Simulation summary

Compound  Symmetry  Functional  Result  measured
Ti3Mo2Si3C  P63/mcm  r²SCAN, quasi-harmonic to first order, at constant pressure, with the electrons' part, if any  C$_P$ (r²SCAN, T = 300 K) 192.6 J/(mol K)  -
TlSb(BO3)2  R-3  r²SCAN, harmonic, at constant volume  harmonic heat capacity at 298 K by r2SCAN 158 J/(mol K)  -
rock-salt CaTe  Fm-3m  DFT (LDA)  directionally averaged linear coefficient of thermal expansion (CTE) at room temperature 14.48 ppm/K; average Grüneisen parameter at room temperature 1.453; C$_p$ at room temperature 48.98 J/(mol K); S at 298.15 K 78.80 J/(mol K)  standard entropy = 80.8 J/(mol K) (298 K)
CaMg2N2  P-3m1  DFT-PBEsol  wavenumber of the lowest-lying optical phonon at the Brillouin zone centre (negative if imaginary) 184.4 cm^-1; directionally averaged linear coefficient of thermal expansion (CTE) at room temperature 11.66 ppm/K; CTE perpendicular to c at room temperature 8.431 ppm/K; α$_c$ at room temperature 18.11 ppm/K; average Grüneisen parameter at room temperature 1.491; C$_p$ at room temperature 99.95 J/(mol K)  -